With PBE, we obtain for B2Nb2SO7 in Cm, No. 8 a cell volume (24 atoms) of 251.8 Å³ and a volume per atom of 10.49 Å³. Calculations on AlGaScN3 in P3m1, No. 156 with vdW-DF-C09 yield a cell volume of 58.79 Å³ and a number of formula units Z of 1. Calculations on Sn2Sr in P-3m1, No. 164 with vdW-DF2 yield a cell volume of 111.0 Å³, a number of atoms in the cell of 3 and a volume per atom of 37.01 Å³. With PBEsol, we obtain for Hf3Au2 in I4/mmm a cell volume (Z = 2) of 194.4 Å³.